Calculated properties

Hf6PtAl2 [P-62m] by r²SCAN → unit cell volume 181.3 Å³, number of atoms in the cell 9
IrInO4 [P21/c] by GGA-PBEsol → unit cell volume 140.1 Å³, number of atoms in the cell 12
Ba2AlPSe6 [P4/mmm, no. 123] by GGA-PBE → unit cell volume (10 atoms) 259.0 Å³, volume per atom 25.90 Å³
NaSbTe2 [R-3m] by PBE+D3(BJ) → unit cell volume (hexagonal axes, Z = 3) 365.2 Å³
V2CN [P-6m2, no. 187] by vdW-DF2 → unit cell volume 44.24 Å³, number of atoms in the cell 4
YCoSi [P4/nmm, no. 129] by r²SCAN → unit cell volume (Z = 2) 104.0 Å³
CoNi3Si8 [P4/mmm, no. 123] by r²SCAN → unit cell volume 153.0 Å³, number of formula units Z 1, volume per atom 12.75 Å³
ZrNbC2 [R-3m, no. 166] by PET-MAD-S 1.6 (machine-learned potential) → unit cell volume (hexagonal axes) 144.5 Å³, number of atoms in the cell 12